At the r2SCAN level, V$_2$Ti$_2$O$_7$ in C2/m shows a unit-cell volume (22 atoms) of 264.2 Å³.